Formula, Space group, Theory, V/N [Å^3/atom]
Hf2MgSi2, Immm, PET-OMat-S (machine-learned potential), 18
AgAuTe2, Immm, r2SCAN+rVV10, 26
Hf2RhAu3, P4mm, optB86b-vdW, 18
NiMo2O7, P21/c, r2SCAN+U+rVV10, 12